hexagonal Os (P6<sub>3</sub>/mmc) by r2SCAN meta-GGA → unit cell volume (2 atoms) 28.09 Å³
cubic AlVO<sub>4</sub> (F-43m) by HSE06 hybrid DFT → unit cell volume (24 atoms) 498.7 Å³
CuInTe2 (I-42d) by AM05 → unit cell volume (16 atoms) 477.8 Å³
orthorhombic La<sub>32</sub>O<sub>31</sub>Se<sub>8</sub>S<sub>16</sub>F (Pmm2) by r2SCAN meta-GGA → unit cell volume 3615 Å³, number of atoms in the cell 176, volume per atom 20.54 Å³
monoclinic Ba<sub>3</sub>Al<sub>2</sub>TiO<sub>8</sub> (Cm) by MACE-MPA-0 (machine-learned potential) → unit cell volume (Z = 2) 436.7 Å³
Nb5Ir7 (Pmm2) by r2SCAN meta-GGA → unit cell volume 187.0 Å³, number of formula units Z 1, volume per atom 15.58 Å³
Al3As2Sb (P3m1) by DFT (PBEsol) → unit cell volume 298.3 Å³, number of atoms in the cell 12
tetragonal Hf<sub>2</sub>CuNi<sub>3</sub>Al<sub>2</sub> (P-4m2) by HSE06 hybrid DFT → unit cell volume (Z = 1) 112.9 Å³